With PBEsol+SOC, we obtain for Ba2CoAl (R3m) a density of states within about 0.2 eV of the Fermi level of 1.150 states/eV per atom.

Calculations on W2S3 (P21/m) (+1% biaxial strain in the (001) plane) with PBEsol yield a density of states within about 0.2 eV of the Fermi level of 0.389 states/eV per atom, an energy relative to the unstrained cell of 1.970 meV/atom and a mean in-plane stress, positive in tension of 2.126 GPa.

Calculations on CoB (I4_1/amd, tetragonal) (under biaxial strain of +1% in the (001) plane, other dimensions fixed) with r2SCAN yield a density of states within about 0.2 eV of the Fermi level of 0.634 states/eV per atom, an energy relative to the unstrained cell of 3.199 meV/atom and a mean in-plane stress, positive in tension of 6.509 GPa.

With rMS-RPBEl, we obtain for V5W2Cr (I4/mmm, tetragonal) a density of states within about 0.2 eV of the Fermi level of 1.133 states/eV per atom.

Calculations on V3Mo3Ge2 (Pmm2) (on the lattice of V3Cr3Ge2) with SG4 yield a density of states within about 0.2 eV of the Fermi level of 0.353 states/eV per atom.

Calculations on Y3SbBi2 (P-3m1, trigonal) with LDA yield a density of states within about 0.2 eV of the Fermi level of 0.155 states/eV per atom.

With SCAN+rVV10, we obtain for Hf2ZnN (P63/mmc) (at 1.5 GPa) a density of states within about 0.2 eV of the Fermi level of 0.371 states/eV per atom.

Calculations on AuPd4 (I4/mmm) with PBEsol yield a density of states within about 0.2 eV of the Fermi level of 1.716 states/eV per atom, a shear modulus (Hill average) of 50.08 GPa, a Young's modulus (Hill average) of 138.6 GPa, an elastic constant C11 of 289.7 GPa, an elastic constant C12 of 129.0 GPa and an elastic constant C13 of 178.7 GPa.

Calculations on L1₁-ordered PtCu with OFR2 yield a density of states within about 0.2 eV of the Fermi level of 0.429 states/eV per atom and a mean Fermi velocity of 7.349 10⁵ m/s.

Calculations on HfAlGa2 (P4/mmm) with MS-PBEl yield a density of states within about 0.2 eV of the Fermi level of 0.413 states/eV per atom and a mean Fermi velocity of 7.852 10⁵ m/s.

Calculations on Mn2HgC (R-3m, rhombohedral) with AM05 yield a density of states within about 0.2 eV of the Fermi level of 0.549 states/eV per atom, a mean Fermi velocity of 2.871 10⁵ m/s, a spin polarisation near the Fermi level of -45.81 % and a largest spin moment on one atom of 2.400 μB.

With HSEsol+SOC, we obtain for NbTiB4 (P6/mmm, hexagonal) a density of states within about 0.2 eV of the Fermi level of 0.201 states/eV per atom.

Calculations on RhIn2 (I4/mcm, tetragonal) with HSE06 yield a density of states within about 0.2 eV of the Fermi level of 0.375 states/eV per atom.

With r2SCAN, we obtain for Ta2Pt (I4/mmm, tetragonal) a density of states within about 0.2 eV of the Fermi level of 0.931 states/eV per atom, a mean Fermi velocity of 4.036 10⁵ m/s, an elastic constant C11 of 363.0 GPa, an elastic constant C12 of 170.8 GPa, an elastic constant C13 of 178.6 GPa and an elastic constant C33 of 406.7 GPa.

Calculations on Ge2SnC2 (Imm2, orthorhombic) with MS-PBEl yield a density of states within about 0.2 eV of the Fermi level of 0.187 states/eV per atom.

Calculations on PtGaGe (F-43m) with LDA yield a density of states within about 0.2 eV of the Fermi level of 0.325 states/eV per atom and a mean Fermi velocity of 9.293 10⁵ m/s.